Computed values

PBEsol with the coupling to phonons run on Sc3GeN2 in P63/mmc, #194 finished: electronic heat capacity coefficient γ_el = 3.43 mJ/(mol K²)
OFR2 run on Sc3Zr in Pmmn, #59 finished: volume = 23.8 Å^3/atom
r2SCAN+rVV10, from the Fermi surface run on BiScSe in P4/nmm, #129 finished: average unscreened plasma frequency = 5.03 eV
DFT-r2SCAN run on TiV2 in I4/mmm, #139, (110)-oriented surface finished: workfunction = 4.59 eV
RPA+ on r2SCAN's orbitals run on HfSiO4 (hafnium orthosilicate), Au hopping between interstitial positions, zircon-type, +1 charge state (remark: this method missed its lab check) finished: migration barrier along [0 0 1] = 0.09 eV
DFT-r2SCAN run on Fe2HfSb in Fm-3m, #225 finished: σ_abs/V for a small spherical nanoparticle in water at λ = 400–700 nm = 9.1 μm²/μm³, σ_abs/V for a small spherical nanoparticle in water at λ = 700–1350 nm = 5.6 μm²/μm³
DFT-r2SCAN run on Sr3Cu4Zn7 in C2/m finished: (ρλ)_max (worst transport axis) = 20.2 ×10⁻¹⁶ Ω m²
HSE06+D3 run on V3As2Se3 in P21/m, #11 (remark: the magnetic order is undecided) finished: highest magnetic moment on any atom = 2.16 μB, μ_0M = 0.00 T, energetic preference for ferromagnetism over the lowest-lying alternative ordering = -46 meV per magnetic atom
r2SCAN+rVV10 run on yttrium hexaboride (110) [Pm-3m] covered by Y2BiO2(101) [I4/mmm] finished: work of interfacial separation = 1.59 J/m2, shortest distance across the interface = 1.42 Å, work function of Y2BiO2 minus that of YB6 = -3.08 eV
DFT-r2SCAN run on low-temperature monoclinic barium bismuth oxide in P21/c, #14 finished: V_zz(Ba) = -6.52 ×10²¹ V/m², η_Q(Ba) = 0.37, Ba quadrupolar coupling magnitude = 37.2 MHz, highest zero-field quadrupole resonance frequency of the Ba nuclei = 19.0 MHz
r2SCAN+rVV10 with dielectric-dependent hybrid r2SCAN band edges run on gallium phosphide (110) [F-43m]/silicon(110) [Fd-3m] heterostructure, fit 2 (remark: this method missed its lab check) finished: valence-band edge of GaP above that of Si = -0.52 eV, conduction-band edge of GaP above that of Si = 0.68 eV [experimental value: the interface of Si with GaP: valence band offset = 0.8 eV (Si's edge is the higher, no intralayer), conduction band offset = 0.33 eV (in size, (110) face, amorphous or crystalline Si on GaP(110), photoemission)]
DFT-r2SCAN run on Y3Ir2Ga in P4/mmm, #123 finished: calculated band gap E_g = 0.00 eV